* NaH₂OCl (Cmcm): GGA-PBEsol conventional cell volume (Z = 8) 549.5 Å³
* Co2CuIn2 (I4/mmm): PET-OMat-S (machine-learned potential) unit cell volume 153.0 Å³, number of atoms in the cell 10